Computed values

crystal  space group  functional  result
RaTe2  No. 140  r2SCAN+rVV10 shifted to the HSE06 gap  calculated offset of the absorption onset above the band gap 0.74 eV; threshold energy for direct absorption of 10 per micrometer 2.37 eV; optical absorption coefficient for vertical transitions at a wavelength of 589 nm 1.6 per μm; ideal PCE at 0.5 μm absorber thickness (direct transitions only) 12.5 %
UVCl6  C2/m  r2SCAN+U+rVV10 shifted to the HSE06 gap  calculated offset of the absorption onset above the band gap 0.00 eV; threshold energy for direct absorption of 10 per micrometer 2.35 eV; optical absorption coefficient for vertical transitions at a wavelength of 589 nm 0.00 per μm; ideal PCE at 0.5 μm absorber thickness (direct transitions only) 10.1 %
KNaWBr6  P-31c  r2SCAN+U+rVV10 shifted to the HSE06 gap  calculated offset of the absorption onset above the band gap 0.26 eV; threshold energy for direct absorption of 10 per micrometer 3.43 eV; optical absorption coefficient for vertical transitions at a wavelength of 589 nm 3.4 per μm; ideal PCE at 0.5 μm absorber thickness (direct transitions only) 21.9 %
Sr3NiRu2O9  No. 164  r2SCAN+U shifted to the HSE06 gap  calculated offset of the absorption onset above the band gap 0.12 eV; threshold energy for direct absorption of 10 per micrometer 3.01 eV; optical absorption coefficient for vertical transitions at a wavelength of 589 nm 0.00 per μm; ideal PCE at 0.5 μm absorber thickness (direct transitions only) 9.9 %
CoMn2V3(PO4)6  No. 1  r2SCAN+U shifted to the HSE06 gap  calculated offset of the absorption onset above the band gap 0.01 eV; threshold energy for direct absorption of 10 per micrometer 3.04 eV; optical absorption coefficient for vertical transitions at a wavelength of 589 nm 1.9 per μm; ideal PCE at 0.5 μm absorber thickness (direct transitions only) 28.3 %
Cs2HgPb  No. 63  r2SCAN shifted to the HSE06 gap+SOC  calculated offset of the absorption onset above the band gap 0.09 eV; threshold energy for direct absorption of 10 per micrometer 1.31 eV; optical absorption coefficient for vertical transitions at a wavelength of 589 nm 57 per μm; ideal PCE at 0.5 μm absorber thickness (direct transitions only) 23.8 %
PbSnPoSe  R3m  r2SCAN+rVV10 shifted to the HSE06 gap  calculated offset of the absorption onset above the band gap 0.17 eV; threshold energy for direct absorption of 10 per micrometer 1.04 eV; optical absorption coefficient for vertical transitions at a wavelength of 589 nm 120 per μm; ideal PCE at 0.5 μm absorber thickness (direct transitions only) 3.8 %
YPSe2S2  No. 2  r2SCAN+rVV10 shifted to the HSE06 gap  calculated offset of the absorption onset above the band gap 0.80 eV; threshold energy for direct absorption of 10 per micrometer 3.62 eV; optical absorption coefficient for vertical transitions at a wavelength of 589 nm 0.00 per μm; ideal PCE at 0.5 μm absorber thickness (direct transitions only) 8.1 %
BiGaRh2S6  No. 11  r2SCAN shifted to the HSE06 gap  calculated offset of the absorption onset above the band gap 0.36 eV; threshold energy for direct absorption of 10 per micrometer 2.20 eV; optical absorption coefficient for vertical transitions at a wavelength of 589 nm 5.4 per μm; ideal PCE at 0.5 μm absorber thickness (direct transitions only) 17.9 %
TlBiTeSe  No. 160  r2SCAN+rVV10 shifted to the HSE06 gap  calculated offset of the absorption onset above the band gap 0.47 eV; threshold energy for direct absorption of 10 per micrometer 1.63 eV; optical absorption coefficient for vertical transitions at a wavelength of 589 nm 39 per μm; ideal PCE at 0.5 μm absorber thickness (direct transitions only) 16.3 %
AgMoSbO6  No. 163  r2SCAN shifted to the HSE06 gap  calculated offset of the absorption onset above the band gap 0.39 eV; threshold energy for direct absorption of 10 per micrometer 2.43 eV; optical absorption coefficient for vertical transitions at a wavelength of 589 nm 4.1 per μm; ideal PCE at 0.5 μm absorber thickness (direct transitions only) 19.7 %
Ra2PCl  No. 166  r2SCAN+rVV10 shifted to the HSE06 gap  calculated offset of the absorption onset above the band gap 0.01 eV; threshold energy for direct absorption of 10 per micrometer 2.54 eV; optical absorption coefficient for vertical transitions at a wavelength of 589 nm 4.9 per μm; ideal PCE at 0.5 μm absorber thickness (direct transitions only) 24.6 %
KPb2CuF8  No. 2  r2SCAN shifted to the HSE06 gap  calculated offset of the absorption onset above the band gap 0.05 eV; threshold energy for direct absorption of 10 per micrometer 1.55 eV; ideal PCE at 0.5 μm absorber thickness (direct transitions only) 28.9 %
TlNiVBr6  C2  r2SCAN+U+rVV10 shifted to the HSE06 gap  calculated offset of the absorption onset above the band gap 0.06 eV; threshold energy for direct absorption of 10 per micrometer 3.56 eV; optical absorption coefficient for vertical transitions at a wavelength of 589 nm 0.00 per μm; ideal PCE at 0.5 μm absorber thickness (direct transitions only) 17.1 %
Tl2VSe2F  No. 11  r2SCAN shifted to the HSE06 gap  calculated offset of the absorption onset above the band gap 0.11 eV; threshold energy for direct absorption of 10 per micrometer 1.62 eV; optical absorption coefficient for vertical transitions at a wavelength of 589 nm 33 per μm; ideal PCE at 0.5 μm absorber thickness (direct transitions only) 29.9 %
GaAmO3  No. 194  r2SCAN shifted to the HSE06 gap  calculated offset of the absorption onset above the band gap 0.04 eV; threshold energy for direct absorption of 10 per micrometer 2.66 eV; optical absorption coefficient for vertical transitions at a wavelength of 589 nm 0.89 per μm; ideal PCE at 0.5 μm absorber thickness (direct transitions only) 18.8 %
CaSn4Se6  No. 1  r2SCAN+rVV10 shifted to the HSE06 gap  calculated offset of the absorption onset above the band gap 0.36 eV; threshold energy for direct absorption of 10 per micrometer 1.40 eV; optical absorption coefficient for vertical transitions at a wavelength of 589 nm 36 per μm; ideal PCE at 0.5 μm absorber thickness (direct transitions only) 20.6 %
RbNiI3  No. 194  r2SCAN+U+rVV10 shifted to the HSE06 gap  calculated offset of the absorption onset above the band gap 0.27 eV; threshold energy for direct absorption of 10 per micrometer 2.96 eV; optical absorption coefficient for vertical transitions at a wavelength of 589 nm 0.00 per μm; ideal PCE at 0.5 μm absorber thickness (direct transitions only) 6.6 %
Li2US4  No. 74  r2SCAN shifted to the HSE06 gap  calculated offset of the absorption onset above the band gap 0.16 eV; threshold energy for direct absorption of 10 per micrometer 1.83 eV; ideal PCE at 0.5 μm absorber thickness (direct transitions only) 25.1 %
K2NaVI6  R-3  r2SCAN+U+rVV10 shifted to the HSE06 gap  calculated offset of the absorption onset above the band gap 0.07 eV; threshold energy for direct absorption of 10 per micrometer 3.20 eV; optical absorption coefficient for vertical transitions at a wavelength of 589 nm 6.8 per μm; ideal PCE at 0.5 μm absorber thickness (direct transitions only) 24.6 %
Cu2MnGeSe4  I-42m  r2SCAN shifted to the HSE06 gap  calculated offset of the absorption onset above the band gap 0.02 eV; threshold energy for direct absorption of 10 per micrometer 1.80 eV; optical absorption coefficient for vertical transitions at a wavelength of 589 nm 16 per μm; ideal PCE at 0.5 μm absorber thickness (direct transitions only) 32.4 %
CsEuVS4  P21/m  r2SCAN+rVV10 shifted to the HSE06 gap  calculated offset of the absorption onset above the band gap 0.05 eV; threshold energy for direct absorption of 10 per micrometer 1.58 eV; optical absorption coefficient for vertical transitions at a wavelength of 589 nm 3.5 per μm; ideal PCE at 0.5 μm absorber thickness (direct transitions only) 31.6 %
CoSbS  Pbca  r2SCAN shifted to the HSE06 gap  calculated offset of the absorption onset above the band gap 0.24 eV; threshold energy for direct absorption of 10 per micrometer 1.74 eV; optical absorption coefficient for vertical transitions at a wavelength of 589 nm 35 per μm; ideal PCE at 0.5 μm absorber thickness (direct transitions only) 24.4 %
PaHTeSe  No. 160  r2SCAN+rVV10 shifted to the HSE06 gap  calculated offset of the absorption onset above the band gap 0.41 eV; threshold energy for direct absorption of 10 per micrometer 2.21 eV; optical absorption coefficient for vertical transitions at a wavelength of 589 nm 2.2 per μm; ideal PCE at 0.5 μm absorber thickness (direct transitions only) 16.4 %
NaPb  No. 142  r2SCAN shifted to the HSE06 gap  calculated offset of the absorption onset above the band gap 0.32 eV; threshold energy for direct absorption of 10 per micrometer 0.78 eV; optical absorption coefficient for vertical transitions at a wavelength of 589 nm 80 per μm; ideal PCE at 0.5 μm absorber thickness (direct transitions only) 3.3 %
In2TeSe4  No. 87  r2SCAN+rVV10 shifted to the HSE06 gap  calculated offset of the absorption onset above the band gap 0.16 eV; threshold energy for direct absorption of 10 per micrometer 2.41 eV; optical absorption coefficient for vertical transitions at a wavelength of 589 nm 0.00 per μm; ideal PCE at 0.5 μm absorber thickness (direct transitions only) 16.5 %
CsNaCuAs  No. 11  r2SCAN+rVV10 shifted to the HSE06 gap  calculated offset of the absorption onset above the band gap 0.43 eV; threshold energy for direct absorption of 10 per micrometer 1.92 eV; optical absorption coefficient for vertical transitions at a wavelength of 589 nm 14 per μm; ideal PCE at 0.5 μm absorber thickness (direct transitions only) 19.9 %
Pb4Gd3BiO14  R-3m  r2SCAN shifted to the HSE06 gap  calculated offset of the absorption onset above the band gap 0.85 eV; threshold energy for direct absorption of 10 per micrometer 3.42 eV; optical absorption coefficient for vertical transitions at a wavelength of 589 nm 0.00 per μm; ideal PCE at 0.5 μm absorber thickness (direct transitions only) 2.4 %
K2HgGeSe4  No. 121  r2SCAN+rVV10 shifted to the HSE06 gap  calculated offset of the absorption onset above the band gap 0.41 eV; threshold energy for direct absorption of 10 per micrometer 3.00 eV; optical absorption coefficient for vertical transitions at a wavelength of 589 nm 0.00 per μm; ideal PCE at 0.5 μm absorber thickness (direct transitions only) 8.7 %
Fe2Ti3Sn(PO4)6  No. 1  r2SCAN+U shifted to the HSE06 gap  calculated offset of the absorption onset above the band gap 0.01 eV; threshold energy for direct absorption of 10 per micrometer 1.42 eV; optical absorption coefficient for vertical transitions at a wavelength of 589 nm 0.00 per μm; ideal PCE at 0.5 μm absorber thickness (direct transitions only) 13.3 %
KTl(SH)2  No. 87  r2SCAN shifted to the HSE06 gap  calculated offset of the absorption onset above the band gap 0.23 eV; threshold energy for direct absorption of 10 per micrometer 3.72 eV; optical absorption coefficient for vertical transitions at a wavelength of 589 nm 0.00 per μm; ideal PCE at 0.5 μm absorber thickness (direct transitions only) 4.9 %
KAuCl4  No. 14  r2SCAN+rVV10 shifted to the HSE06 gap  calculated offset of the absorption onset above the band gap 0.45 eV; threshold energy for direct absorption of 10 per micrometer 3.40 eV; optical absorption coefficient for vertical transitions at a wavelength of 589 nm 0.00 per μm; ideal PCE at 0.5 μm absorber thickness (direct transitions only) 4.6 %